DFT results

Electrons in chalcopyrite ZnSiAs2 (I-42d) was studied in PBEsol on HSE06 bands with spin–orbit coupling (remark: The power factor isn't converged with the carriers' mesh of wavevectors), where its density of states mass of all valleys at 300 K equals 0.54 m_e, its effective density of states at 300 K equals 1.0 ×10¹⁹ per cm³, its modelled Seebeck coefficient at 1e18 per cm3 at 300 K equals -390 μV/K, its modelled highest power factor at 300 K equals 33 μW/(cm K²), its electronic permittivity equals 10.9 and its static permittivity equals 12.5.